Calculated properties

silver bismuth antimonide (Ag$_{4}$BiSb) (F$\bar{4}$3m, #216) | r²SCAN | formation enthalpy: 0.15 eV atom⁻¹
Lu-Ti-Sn compound LuTiSn (P4/nmm, #129) | LDA | formation enthalpy: -0.52 eV atom⁻¹
erbium silicide (ErSi) (Cmcm, #63) | rev-vdW-DF2 | formation enthalpy: -0.84 eV atom⁻¹
Ir-In-Al compound Ir$_{2}$InAl (P4/mmm, #123) | AM05 | formation enthalpy: -0.49 eV atom⁻¹
lithium magnesium oxide (Li$_{2}$MgO$_{2}$) (P4$_{2}$/nmc, #137) | r²SCAN | formation enthalpy: -2.28 eV atom⁻¹
Sr-Pd-Cu-Ga compound Sr$_{2}$Pd$_{4}$CuGa$_{3}$ (P$\bar{4}$m2, #115) | r²SCAN | formation enthalpy: -0.66 eV atom⁻¹
TiCoZn (Cmcm) | r²SCAN | formation enthalpy: -0.24 eV atom⁻¹
InSbO$_{4}$ (I4$_{1}$/amd, #141) | LDA | formation enthalpy: -1.54 eV atom⁻¹
Na2LiI2Br (Cmc21) | r²SCAN+rVV10 | formation enthalpy: -1.53 eV atom⁻¹
Ni-Cu-Zn-Ga compound Ni$_{2}$CuZn$_{2}$Ga (P4/mmm, #123) | r²SCAN | formation enthalpy: -0.25 eV atom⁻¹
PtCo3Al4 (P4/mmm) | PBEsol | formation enthalpy: -0.70 eV atom⁻¹
Ir-Rh-Ga compound IrRh$_{2}$Ga$_{3}$ (P4/mmm, #123) | LDA | formation enthalpy: -0.62 eV atom⁻¹
BaCaAu2As2 (P-3m1) | r²SCAN | formation enthalpy: -1.04 eV atom⁻¹
AlVO4 (P63mc) | r²SCAN | formation enthalpy: -2.82 eV atom⁻¹
Rb2Mg2AsSb (P4mm) | r²SCAN | formation enthalpy: -0.77 eV atom⁻¹
KMnP3O9 (R3) | r²SCAN+U | formation enthalpy: -2.48 eV atom⁻¹
Ti-Pd-Ni-Ga compound TiPdNiGa (F$\bar{4}$3m, #216) | r²SCAN | formation enthalpy: -0.58 eV atom⁻¹
sodium yttrium sulfide (NaYS$_{2}$) (P$\bar{3}$m1, #164) | SOGGA | formation enthalpy: -1.79 eV atom⁻¹
yttrium vanadium iridium silicide (Y$_{2}$VIr$_{4}$Si$_{3}$) (P$\bar{4}$m2, #115) | r²SCAN | formation enthalpy: -1.08 eV atom⁻¹
yttrium hafnium nitride (Y$_{2}$HfN$_{3}$) (P$\bar{3}$m1, #164) | r²SCAN | formation enthalpy: -1.97 eV atom⁻¹
BeGeAs2 (I-42d) | HSEsol | formation enthalpy: -0.26 eV atom⁻¹
Ni-Cu-Zn-Al compound NiCu$_{4}$ZnAl$_{2}$ (P4/mmm, #123) | r²SCAN | formation enthalpy: -0.21 eV atom⁻¹
SrTa$_{2}$Sb$_{2}$O$_{11}$ (Cm, #8) | MS-B86bl (remark: doubtful: it includes the strain energy of another functional's geometry) | formation enthalpy: -2.01 eV atom⁻¹
Ta-Co compound TaCo (Pnma, #62) | LDA (remark: doubtful: it includes the strain energy of another functional's geometry) | formation enthalpy: -0.28 eV atom⁻¹
strontium platinum silver phosphide (Sr$_{2}$Pt$_{4}$AgP$_{3}$) (P$\bar{4}$m2, #115) | r²SCAN | formation enthalpy: -0.78 eV atom⁻¹
TaMnRu2 (Fm-3m) | r²SCAN | formation enthalpy: -0.40 eV atom⁻¹
vacancy-ordered double perovskite Cs$_{2}$TeI$_{6}$ | revPBE | formation enthalpy: -0.82 eV atom⁻¹
Ba$_{2}$AgAsSe (P6$_{3}$/mmc, #194) | HSE06 | formation enthalpy: -1.47 eV atom⁻¹
MgLa2HfO6 (R-3) | PBEsol | formation enthalpy: -3.38 eV atom⁻¹
hafnium copper antimonide (Hf$_{2}$CuSb$_{3}$) (P$\bar{4}$m2, #115) | r²SCAN | formation enthalpy: -0.40 eV atom⁻¹
V-Re-Fe compound VReFe$_{4}$ (F$\bar{4}$3m, #216) | optB88-vdW (remark: doubtful: it includes the strain energy of another functional's geometry) | formation enthalpy: 0.00 eV atom⁻¹
Ta5Nb4Au (P4/mmm) | r²SCAN | formation enthalpy: -0.02 eV atom⁻¹